{"compound": "Mg2Pd2Ga3", "space_group": "C2/m", "method": "r²SCAN", "root mean square Fermi speed [×10⁶ m/s]": 0.89, "coupling weighted logarithmic mean phonon energy [meV]": 13, "coupling weighted root mean square phonon energy [meV]": 16, "lambda times mean square phonon energy [meV²]": 110, "phonon energy below which half of lambda lies [meV]": 13, "highest phonon energy [meV]": 35}